Calculated properties

O on N's site next to Zr on Al's site in wurtzite AlN (P63mc) was studied in HSE06, where its transition level ε(1-/2-) measured from the VBM equals 5.35 eV and its transition level ε(1-/2-) measured down from the CBM equals 0.25 eV.
Within r2SCAN, Mg5CaSb4 (P-3m1) is found to have a lowest zone-center optical phonon frequency (negative if imaginary) of 44.41 cm^-1, a κl,avg (300 K) of 1.536 W/m-K, a κ_lat ⊥ c at 300 K of 1.514 W/m-K, a phonon thermal conductivity along the c-axis at 300 K of 1.579 W/m-K and a κl,avg (300 K, no isotope scattering) of 1.553 W/m-K.
Cu2BaTlCl6 (C2/c) was studied in r²SCAN+U+rVV10, where its modulus of the Cu atomic spin moment with SO coupling equals 0.30 μ_B.
Within r2SCAN, Sc6PtAg5 (Immm) is found to have a bandwidth of hyperbolic dispersion of 0.00 eV and an absorptive part ε2 of the interband dielectric function averaged from 800 to 2500 nm of 20.
La2Au3In5 (Cmc21) was studied in PBEsol with the coupling to phonons, where its Sommerfeld coefficient equals 14.69 mJ/(mol K²).
Mn3BiO8 (P4332) was studied in r²SCAN+U, where its NV (300 K) equals 3.2e+20 cm^-3, its splitting between the top valence band and the next same-spin band equals 0.00 eV and its energy separation between the spin-up and spin-down valence-band maxima equals 0.18 eV.
PuBa2S6 (P42/nmc) was studied in r²SCAN+rVV10, where its theoretical E_gap equals 0.73 eV.
Zn3PtSc2 (Fmmm) was studied in r2SCAN, where its plasma frequency ωp equals 4.18 eV, its root-mean-square Fermi velocity equals 4.92 ×10⁵ m/s, its bulk resistivity × electron mean free path equals 14.9 ×10⁻¹⁶ Ω m², its minimum plasma frequency equals 3.17 eV, its plasma frequency along the direction where it is highest equals 5.28 eV and its figure of merit ρλ along the optimal transport axis equals 9.48 ×10⁻¹⁶ Ω m².
Be3ZnO4 (I-42m) was studied in r2SCAN (remark: without LO-TO splitting), where its highest phonon wavenumber at q = 0 (without LO–TO splitting) equals 798 cm^-1.
Within r2SCAN, Ga substituting for Si at the SiO2/4H-SiC(0001) interface (sheet concentration of 0.58×10¹⁴ atoms/cm²) (remark: includes band bending; an idealized interface; this method failed its lab check) is found to have a dopant-induced potential step at the SiO2/SiC interface (positive when SiO2 bands rise relative to SiC) of 0.03 eV.
C replacing O in Sc2(SeO3)3 (scandium selenite) (P63/m) (12i site at (0.17, 0.75, 0.58)) was studied in HSE06 (remark: further charges may be stable), where its transition level ε(4+/2+) measured from the VBM equals 1.49 eV, its transition level ε(4+/2+) measured down from the CBM equals 4.23 eV, its transition level ε(2+/1+) measured from the VBM equals 2.19 eV, its transition level ε(2+/1+) measured down from the CBM equals 3.52 eV, its transition level ε(1+/0) measured from the VBM equals 2.93 eV and its donor ionization energy (1+/0) equals 2.78 eV.
Within r²SCAN+U, MnIn2GeO6 (R3) is found to have a site-averaged Mn spin moment (incl. induced contributions) of 5 μ_B.
Ag3PO4 (Pmn21) was studied in r2SCAN, where its effective mass of electrons equals 0.49 mₑ.
Gd7LuO12 (I212121) (at 300 K) was studied in r2SCAN, where its cubic-to-harmonic force ratio in percent at classical thermal displacements equals 15, its 100 × τ_4ph⁻¹/τ_total⁻¹ for heat-carrying modes equals 3 and its percentage of lattice thermal conductivity from wave-like tunnelling equals 7.
A (1 0 -1) slab of ordered GeTe0.5S0.5 (P21/m) (outermost layer Ge, subsurface Te, from the bulk band edges) was studied in r2SCAN, where its E_vac − E_CBM equals 3.94 eV.
Within r2SCAN, ReAcTl2O6 (C2/m) is found to have a cell volume per atom of 16.4 Å³ per atom.
Within r²SCAN+rVV10, CoSr2N (P4/mmm) is found to have a net spin moment of 0.00 μB per atom.
Within vdW-DF-cx, SnCu2Pd2 (I4mm) is found to have a cell volume per atom of 14.9 Å³ per atom.
Within r2SCAN, Sc3Sb2Se (Immm) ([100] axis strained uniaxially by -2.4%) is found to have a lowest zone-center optical phonon frequency (negative if imaginary) of 70.23 cm^-1.
Within HSE06, K replacing Ba in CuYBaSe3 (Cmcm) is found to have an acceptor ionization energy (0/1-) of 0.04 eV and a transition level ε(0/1-) measured down from the CBM of 1.74 eV.
Within r2SCAN, ZrY2 (I4/mmm) is found to have a net spin moment of 0.00 μB per atom.
Within r2SCAN, Fe2HoBaO5 (Pmma) is found to have a TMF (4f moments excluded) of 603 K and a Weiss constant θ without 4f-electron moments of -522 K.
Al3Pd4Sr2 (Cmce) was studied in r2SCAN, where its mean Sr Bader volume equals 17.6 Å3, its mean Pd Bader volume equals 26.4 Å3 and its mean Al Bader volume equals 11.2 Å3.
Holes trapped by the film itself in amorphous ZrO2 (mean over sites) was studied in HSE06 (remark: this method missed its lab check; a learned potential made the glass; only 1 of 6 sites gave a value), where its vertical CTL (+1 → +2) vs. VBM equals -0.57 eV and its Ec − E_vert(+1→+2) equals 5.54 eV.
Within r²SCAN+U and HSE06, YNi(SO4)(OH)3 (Pnma) is found to have a total (electronic + ionic) dielectric constant of 8.2.
Within r2SCAN, CoY2Si (P21/m) is found to have a ΔHf of -0.48 eV/atom.
Al2Au10Ca (Fmmm) was studied in r2SCAN, where its ΔHf equals -0.36 eV/atom.
Ni6Ca3Ge2 (Im-3m) was studied in r2SCAN, where its E above hull equals 45 meV per atom, its atomization energy per atom equals 4.14 eV/atom and its ρ_calc equals 5.90 g/cc.
Within r2SCAN, As replacing Se in Cd3SeTe2 (Cc) (substitution level 1/6) is found to have a lattice parameter along the a axis of 7.875 angstrom, a b of 13.54 angstrom, a unit-cell edge length c of 7.877 angstrom, an average of the 4 shortest interatomic distances from the doping site of 2.593 angstrom and a lattice volume change on a per-atom basis of -0.215 %.
NiAg2F4 (Pbam) (calculated at 300 K) was studied in r²SCAN+U, where its median velocity of phonons carrying heat along the worst-conducting direction equals 1.2 km s⁻¹ and its median relaxation time τ of the heat carriers in the most thermally resistive direction equals 5.4 ps.
Holes in InLiSi2O6 (C2/c) was studied in HSE06 + SOC, where its S (900 K, doping 1e+18 cm⁻³) equals 836 μV K⁻¹, its S (900 K, doping 1e+19 cm⁻³) equals 638 μV K⁻¹, its S (900 K, doping 1e+20 cm⁻³) equals 440 μV K⁻¹ and its S (900 K, doping 1e+21 cm⁻³) equals 244 μV K⁻¹.
InBi2Se4 (R-3m) was studied in PBEsol + SOC, where its relative increase in electrical resistivity with temperature at 300 K equals 0.34 % per K, its electrical resistivity at 77 K equals 61 μΩ-cm, its 8 nm wire resistivity at 300 K along the best of three axes equals 270 μΩ-cm, its current-weighted electron mean free path at 300 K equals 0.77 nm, its Drude lifetime τD at T = 300 K equals 1.6 fs and its κe (Wiedemann–Franz, 300 K) equals 2.7 W/m-K.